Calculated properties

| compound | space group | theory | convex hull distance ΔE_hull [meV per atom] | crystal binding energy relative to isolated atoms [eV/atom] | density of states at the Fermi level [per eV per atom] | unenhanced Sommerfeld coefficient γ [mJ/(mol K²)] | calculated density [g/cc] | formation energy with SOC [eV/atom] |
|---|---|---|---|---|---|---|---|---|
| SrInSn4 | F-43m | DFT-r2SCAN | 147 | 3.04 | 0.50 | 7.08 | 6.36 | -0.166 |